* Zn2Cd3MgS6 in Cm: PBEsol cell volume (24 atoms) 536.5 Å³
* KBiTe2 in R-3m: r²SCAN+rVV10 cell volume (hexagonal axes, Z = 3) 436.3 Å³
* Hg4BeSe3S2 in Imm2: r2SCAN cell volume (Z = 2) 507.5 Å³
* ZrTi2PbO6 in R32: SevenNet-l3i5 (machine-learned potential) cell volume (hexagonal axes, 30 atoms) 363.5 Å³, volume per atom 12.12 Å³
* ZnInTi2 in P4/mmm: MS1 cell volume (Z = 1) 68.47 Å³
* AlGa2SbAs2 in Cm: PET-OMAD-S (machine-learned potential) cell volume (24 atoms) 591.1 Å³, volume per atom 24.63 Å³
* Ga3Cu2Sc in P6/mmm: r2SCAN cell volume 91.85 Å³, number of atoms in the cell 6
* VNbF6 in Fm-3m: MS0 (remark: not the ground state) cell volume 521.5 Å³, number of formula units Z 4, volume per atom 16.30 Å³
* Li2Co3I8 in R-3m: r²SCAN+U cell volume (hexagonal axes, Z = 3) 1253 Å³
* SrCd2Sb2 in C2/m: MACE-MPA-0 (machine-learned potential) cell volume 313.9 Å³, number of atoms in the cell 10
* Na2KP in Pmmn: LDA cell volume (Z = 2) 209.2 Å³, volume per atom 26.16 Å³
* NiAuSn6 in R-3: HSE06 cell volume (hexagonal axes) 572.7 Å³, number of atoms in the cell 24
* TaCaN2 in R-3m: r2SCAN cell volume (hexagonal axes, 12 atoms) 144.1 Å³
* CuRuBC in Amm2: MACE-MPA-0 (machine-learned potential) cell volume (8 atoms) 73.97 Å³
* GaNbSi in Cmcm: r2SCAN cell volume 184.8 Å³, number of atoms in the cell 12, volume per atom 15.40 Å³
* GaCuNa2F6 in C2/m: r²SCAN+D4 cell volume 271.5 Å³, number of formula units Z 2, volume per atom 13.57 Å³
* Pb2TlNaF6 in P3m1: r2SCAN cell volume 175.9 Å³, number of atoms in the cell 10, volume per atom 17.59 Å³
* HgSbS3 in Cmc21: rVV10 cell volume 490.1 Å³, number of atoms in the cell 20
* Pb2TaCGe2 in I-4m2: HSE06 cell volume 272.7 Å³, number of formula units Z 2
* Zr2Pd3CoSi4 in C222: PET-OMat-S (machine-learned potential) cell volume (20 atoms) 307.8 Å³, volume per atom 15.39 Å³
* Mo3WS2Te6 in P-6m2: rev-vdW-DF2 cell volume 279.5 Å³, number of formula units Z 1
* CsCl-type magnesium oxide: BLYP cell volume 18.99 Å³, number of atoms in the cell 2, volume per atom 9.495 Å³
* Pt2MgSi2 in Cmcm: MACE-MPA-0 (machine-learned potential) cell volume (20 atoms) 335.2 Å³
* ZnNi2Sc3 in P4/mmm: r2SCAN cell volume 99.12 Å³, number of formula units Z 1
* Pd2Ta in C2/m: PBEsol cell volume (6 atoms) 91.61 Å³, volume per atom 15.27 Å³
* ScF3 (scandium fluoride) in P2221: r2SCAN cell volume (Z = 2) 98.56 Å³, volume per atom 12.32 Å³
* VRh in P4/mmm: MS-B86bl cell volume 26.87 Å³, number of atoms in the cell 2
* Pu2ThN4 in Cmcm: r2SCAN cell volume (28 atoms) 427.8 Å³
* GeSe2 (germanium diselenide) in I-42d: LDA (remark: doubtful: it relaxed to a cell whose proportions differ from the given one's by over 8%) cell volume (Z = 4) 302.6 Å³
* Ti2CoS4 in C2/m: r²SCAN+rVV10 cell volume 215.1 Å³, number of atoms in the cell 14, volume per atom 15.36 Å³
* Bi2AgYS5 in Cmc21: r²SCAN+rVV10 cell volume (36 atoms) 879.1 Å³
* Cu2LiS2 in P-4m2: r2SCAN cell volume 84.60 Å³, number of atoms in the cell 5